Formula & Space group & Case & Method & Theoretical lowest direct bandgap [eV] \\
\hline
beta-SrCN2 & R-3m & on the r2SCAN structure & HISS & 5.91 \\